First-principles data

HSEsol run on monoclinic K1 S4 Si1 Yb1 (P2₁) finished: calculated direct band gap = 2.07 eV